| crystal | symmetry | method | result |
|---|---|---|---|
| platinum thorium oxide (PtThO) | P4/nmm | r²SCAN | cell volume V 109.0 Å³; number of formula units Z 2 |
| lutetium nickel phosphide (LuNiP) | P6_3/mmc | r²SCAN | cell volume V (12 atoms) 190.4 Å³ |
| A15 V3Ge | Pm-3n | MACE-MPA-0 (machine-learned potential) | cell volume V 105.2 Å³; number of formula units Z 2 |
| LaNbO8TaY | C2 | MACE-MPA-0+D3(BJ) (machine-learned potential) | cell volume V 316.2 Å³; number of atoms in the cell 24; volume per atom 13.18 Å³ |
| Ba3WS6 | Fm-3m | PBE | cell volume V 1185 Å³; number of atoms in the cell 40 |
| YPdSn | P-62m | PBE | cell volume V 198.5 Å³; number of formula units Z 3; volume per atom 22.06 Å³ |
| MgScRhPt intermetallic | P4/nmm | SG4 | cell volume V 126.5 Å³; number of atoms in the cell 8; volume per atom 15.82 Å³ |
| BCo2GeY | I4mm | PBEsol | cell volume V 130.8 Å³; number of formula units Z 2 |
| ScCu2Al3 intermetallic | P6/mmm | r2SCAN-L | cell volume V 93.03 Å³; number of atoms in the cell 6; volume per atom 15.51 Å³ |
| L12 Pd3V | - | PBE | cell volume V (Z = 1) 59.40 Å³; volume per atom 14.85 Å³ |
| Lu10CuAu intermetallic | I4/mmm | PET-OMAD-S (machine-learned potential) | cell volume V (Z = 2) 598.2 Å³ |
| CCdN2 | R-3m | HSE06 | cell volume V (hexagonal axes) 160.0 Å³; number of atoms in the cell 12 |